First-principles data

Compound	Space group	Case	Method	Remark	Work function [eV]
orthorhombic Sc5SbSe4(105) slab	Immm	-	r2SCAN meta-GGA	-	3.32
HfNiZn5	P4/mmm	(100) surface, ending in HfNiZn2 over 3 Zn	r2SCAN meta-GGA	-	4.33
trigonal Mn2Co3Ge(10-10) slab	P-3m1	3.5 Å thick film	HSE06 hybrid DFT	doubtful	4.18
trigonal BiZnF6(10-11) slab	P-31c	outermost layer F, subsurface F, F and Bi	r2SCAN meta-GGA	-	8.57